Simulation summary

compound; symmetry; theory; remark; result
Bi3Sb; R3m; rev-vdW-DF2; -; "unit cell volume (hexagonal axes) 417.7 Å³; number of atoms in the cell 12"
y-yttrium disilicate; -; SevenNet-0 (machine-learned potential); -; "unit cell volume (22 atoms) 292.5 Å³; volume per atom 13.30 Å³"
TaRhPt; P63/mmc; PBEsol; -; unit cell volume (Z = 2) 93.11 Å³
sodium antimonate (NaSbO3); Fd-3m; PBEsol; -; "unit cell volume 1089 Å³; number of formula units Z 16"
HgZnTe2; P3m1; PET-MAD-S 1.6 (machine-learned potential); -; "unit cell volume 127.7 Å³; number of atoms in the cell 4"
PbCd4Te5; R3m; PET-OMat-S (machine-learned potential); -; "unit cell volume (hexagonal axes) 1157 Å³; number of atoms in the cell 30"
BaCdPb; P63/mmc; mBEEF; -; unit cell volume (Z = 2) 217.4 Å³
In2PBi; I-42d; PBEsol; -; "unit cell volume (16 atoms) 494.7 Å³; volume per atom 30.92 Å³"
Hf5ZrRu6; Cmmm; r2SCAN; -; "unit cell volume 406.2 Å³; number of atoms in the cell 24"
SbBO2F2; Cc; r2SCAN+D4; -; unit cell volume (24 atoms) 291.8 Å³
YCu2Ga2; P4/nmm; r2SCAN; -; unit cell volume (10 atoms) 167.8 Å³
trichromium silicide (Cr3Si); Pm-3n; HSEsol; -; unit cell volume (Z = 2) 111.8 Å³
HfZr2CoRh2Al3; Amm2; r2SCAN; -; "unit cell volume 297.5 Å³; number of formula units Z 2"
La2YAl3O9; P-3m1; PBE; -; "unit cell volume 162.0 Å³; number of atoms in the cell 15"
MoSTe; F-43m; PET-OMAD-S (machine-learned potential); -; "unit cell volume 1047 Å³; number of atoms in the cell 48"
WMo2SnSe8; P-6m2; GFN1-xTB (tight binding); doubtful: it relaxed to a cell whose proportions differ from the given one's by over 8%; unit cell volume (12 atoms) 234.2 Å³